CaMnF4 (space group C2/c)
functional: r²SCAN+U
average QTAIM atomic volume of Ca: 11.2 Å³
average QTAIM atomic volume of Mn: 10.4 Å³
average QTAIM atomic volume of F: 14.2 Å³

B2CoTi2 (space group P4/mbm)
functional: r2SCAN
average QTAIM atomic volume of Ti: 8.7 Å³
average QTAIM atomic volume of Co: 13.1 Å³
average QTAIM atomic volume of B: 10.8 Å³

antiperovskite NNi3Pd
functional: r2SCAN
average QTAIM atomic volume of Ni: 9.8 Å³
average QTAIM atomic volume of Pd: 16.3 Å³
average QTAIM atomic volume of N: 7.8 Å³

AuGe2In3La3 (space group P-62m)
functional: r2SCAN
average QTAIM atomic volume of La: 24.0 Å³
average QTAIM atomic volume of Au: 26.5 Å³
average QTAIM atomic volume of In: 24.7 Å³
average QTAIM atomic volume of Ge: 28.5 Å³

Ca3GaMg2 (space group Cmmm)
functional: r2SCAN
average QTAIM atomic volume of Ca: 17.0 Å³
average QTAIM atomic volume of Mg: 37.9 Å³
average QTAIM atomic volume of Ga: 44.2 Å³

O2ScSn (space group R-3m)
functional: r2SCAN
average QTAIM atomic volume of Sc: 8.4 Å³
average QTAIM atomic volume of Sn: 22.9 Å³
average QTAIM atomic volume of O: 14.1 Å³

barysilite MnO21Pb8Si6
functional: r²SCAN+U
average QTAIM atomic volume of Pb: 24.0 Å³
average QTAIM atomic volume of Mn: 10.5 Å³
average QTAIM atomic volume of Si: 2.8 Å³
average QTAIM atomic volume of O: 15.1 Å³

zinc antimonate (space group P-31m)
functional: r2SCAN
average QTAIM atomic volume of Zn: 9.6 Å³
average QTAIM atomic volume of Sb: 8.9 Å³
average QTAIM atomic volume of O: 12.9 Å³

AgF5Zn (space group P-1)
functional: r2SCAN
average QTAIM atomic volume of Ag: 15.5 Å³
average QTAIM atomic volume of Zn: 8.3 Å³
average QTAIM atomic volume of F: 14.8 Å³

Ga2O5P (space group P-1)
functional: r2SCAN
average QTAIM atomic volume of Ga: 9.6 Å³
average QTAIM atomic volume of P: 2.7 Å³
average QTAIM atomic volume of O: 12.6 Å³

Ge2SrZn2 (space group P4/nmm)
functional: r2SCAN
average QTAIM atomic volume of Sr: 18.9 Å³
average QTAIM atomic volume of Zn: 16.7 Å³
average QTAIM atomic volume of Ge: 24.4 Å³

Ca2Mg3Si4 (space group C2/m)
functional: r2SCAN
average QTAIM atomic volume of Ca: 15.2 Å³
average QTAIM atomic volume of Mg: 7.0 Å³
average QTAIM atomic volume of Si: 35.3 Å³

Ag2O7SrTa2 (space group Immm)
functional: r2SCAN
average QTAIM atomic volume of Ag: 19.0 Å³
average QTAIM atomic volume of Sr: 15.4 Å³
average QTAIM atomic volume of Ta: 9.1 Å³
average QTAIM atomic volume of O: 13.6 Å³

BBr4Cs (space group Cmcm)
functional: r²SCAN+rVV10
average QTAIM atomic volume of Cs: 39.0 Å³
average QTAIM atomic volume of B: 4.4 Å³
average QTAIM atomic volume of Br: 40.0 Å³

nickel niobate (space group P42/mnm)
functional: r²SCAN+U
average QTAIM atomic volume of Ni: 8.9 Å³
average QTAIM atomic volume of Nb: 8.9 Å³
average QTAIM atomic volume of O: 12.5 Å³

SbOBr (space group C2/m)
functional: r²SCAN+rVV10
average QTAIM atomic volume of Sb: 21.4 Å³
average QTAIM atomic volume of O: 14.1 Å³
average QTAIM atomic volume of Br: 35.2 Å³

Mg2Au3Al2 (space group C2/m)
functional: r2SCAN
average QTAIM atomic volume of Mg: 5.8 Å³
average QTAIM atomic volume of Au: 32.2 Å³
average QTAIM atomic volume of Al: 9.2 Å³

Fr2P2Si (space group Ibam)
functional: r²SCAN+rVV10
average QTAIM atomic volume of Fr: 43.0 Å³
average QTAIM atomic volume of Si: 9.3 Å³
average QTAIM atomic volume of P: 37.1 Å³

Tl3Ho2TmSe6 (space group C2/m)
functional: r²SCAN+rVV10
average QTAIM atomic volume of Tl: 30.2 Å³
average QTAIM atomic volume of Ho: 16.0 Å³
average QTAIM atomic volume of Tm: 15.2 Å³
average QTAIM atomic volume of Se: 33.0 Å³

CaPdSn (space group Pnma)
functional: r2SCAN
average QTAIM atomic volume of Ca: 14.2 Å³
average QTAIM atomic volume of Pd: 26.7 Å³
average QTAIM atomic volume of Sn: 27.1 Å³

MgZn2-type ScTc2
functional: r2SCAN
average QTAIM atomic volume of Sc: 10.8 Å³
average QTAIM atomic volume of Tc: 19.8 Å³

K2O6PtTl2 (space group C2/m)
functional: r2SCAN
average QTAIM atomic volume of K: 19.3 Å³
average QTAIM atomic volume of Tl: 17.2 Å³
average QTAIM atomic volume of Pt: 12.6 Å³
average QTAIM atomic volume of O: 14.4 Å³

H3O13P3Zr2 (space group C2)
functional: r2SCAN
average QTAIM atomic volume of Zr: 10.0 Å³
average QTAIM atomic volume of H: 1.7 Å³
average QTAIM atomic volume of P: 2.8 Å³
average QTAIM atomic volume of O: 17.0 Å³

CuMn2GeS4 (space group I-42m)
functional: r2SCAN
average QTAIM atomic volume of Cu: 14.2 Å³
average QTAIM atomic volume of Mn: 13.9 Å³
average QTAIM atomic volume of Ge: 16.6 Å³
average QTAIM atomic volume of S: 26.7 Å³